Calculated properties

BaVSi2O7 [Cmcm] by r²SCAN+U → density 4.07 g/cm3, formation energy with respect to competing phases -11 meV/atom; vs experiment: BaVSi2O7 (suzukiite): density = 4 g/cm³
ZrPtGe [#216] by HSE06 hybrid DFT → calculated lowest direct bandgap 2.46 eV, calculated electronic band gap E<sub>g</sub> with SOC included 1.43 eV, calculated direct gap E<sub>g</sub>,dir with spin-orbit coupling included 2.42 eV
43.9In<sub>2</sub>O<sub>3</sub>–36GeO<sub>2</sub>–20.1ZrO<sub>2</sub> glass (mol%) by r²SCAN+rVV10 (remark: a learned potential made the glass) → c<sub>v</sub> (harmonic, 500 K) 0.470 kJ/(kg K), c<sub>v</sub> (harmonic, 600 K) 0.485 kJ/(kg K)
Ca2CdBiSb [Cmc21] by r²SCAN+rVV10 → effective hole mass along the crystallographic c axis 0.093 m_0, m<sub>h</sub>* (∥ b) 0.38 m_0, hole effective mass along [100] 0.51 m_0
C20H18S2 [Cmc21] by r²SCAN+rVV10 → EFG tensor eigenvalue V<sub>zz</sub> for S -23.5 ×10²¹ V/m², quadrupole asymmetry parameter for sulfur 0.77, magnitude of e²qQ/h at the S site 39.4 MHz, highest-frequency S NQR line 21.5 MHz
LaAg<sub>2</sub>In [#225] by r2SCAN meta-GGA → L* value 80, a* value 2, colour coordinate b* 22, chroma C* 22
beta-tin [#141], under biaxial strain of +0.8% in the (100) plane by DFT-LDA → lowest ω<sub>opt</sub>(Γ) (< 0 if imaginary) 48.23 1/cm
Li<sub>4</sub>Ni<sub>2</sub>Fe<sub>5</sub>O<sub>12</sub> [#4] by r²SCAN+U → elastic shear modulus 83 GPa, Young's modulus E 209 GPa
BaAgCuSb2, (100) film, about 7 Å thick (on the ordered crystal's own axes), with Co for the outermost Cu by r2SCAN meta-GGA → N(E) within ~0.2 eV of E<sub>F</sub> 0.427 states/eV per atom, spin polarization near the Fermi level -8.34 %, max. atomic spin moment m<sub>s</sub> 1.859 μ_B
Ti2WC2 [P4/mbm] by DFT (PBEsol) → B<sub>0</sub> 291 GPa
silver(I) arsenate [#218], holes by r²SCAN+SOC (remark: The undoped crystal's own electrons and holes change the coefficient by 10 μV/K or more up to 10²⁰ per cm³ at 300 K, up to 10²⁰ at 600 K and up to 10²¹ at 900 K, and the second set's often at heavier doping and lower temperature too. Those values, of which some even have their sign reversed, hang on the gap, and on giving electrons and holes the same relaxation time. r2SCAN usually makes a gap too narrow. HSE06 gives these bands a gap of 1.23 eV) → Seebeck coefficient α for a doping density of 1e+18/cm³ at room temperature -85 uV/K, Seebeck coefficient α for a doping density of 1e+19/cm³ at room temperature 46 uV/K, Seebeck coefficient α for a doping density of 1e+20/cm³ at room temperature 262 uV/K, Seebeck coefficient α for a doping density of 1e+21/cm³ at room temperature 111 uV/K
tetragonal Sn2PdNiBa [I-4m2] by r2SCAN meta-GGA → calculated VBM–CBM gap 0.00 eV
91.9HfO<sub>2</sub>–8.1Y<sub>2</sub>O<sub>3</sub> glass (mol%) by r²SCAN+rVV10 (remark: a learned potential made the glass) → Cahill-Pohl minimum thermal conductivity at room temperature 0.89 W/(m·K), Cahill-Pohl minimum thermal conductivity at high temperature 0.98 W/(m·K), compressional wave velocity 4.70 km s⁻¹, v<sub>T</sub> 2.42 km s⁻¹
MgAg4Zn3 [Pmm2] by r2SCAN meta-GGA → plasma frequency ω<sub>p</sub> 7.73 eV, square root of the mean-square Fermi velocity 12.2 ×10⁵ m/s, resistivity–mean free path product (ρλ) 10.4 ×10⁻¹⁶ Ω m², minimum plasma frequency 7.30 eV, highest plasma frequency ω<sub>p</sub> in any direction 8.24 eV, ρλ along the most favorable axis 9.66 ×10⁻¹⁶ Ω m²
Ni<sub>3</sub>Cu [#187] by r²SCAN+SOC → m<sub>orb</sub>(Cu) for M ∥ c 0.002 μ_B, orbital moment per Cu atom (M ∥ a) 0.001 μ_B
NiCr<sub>5</sub>S<sub>8</sub> [#10] by r2SCAN meta-GGA → root-mean-square displacement of sulfur atoms along a at 298 K 0.075 Å, b-axis RMS displacement of S at 298 K 0.074 Å, square root of the c-axis mean-square displacement (MSD) of S at 298 K 0.080 Å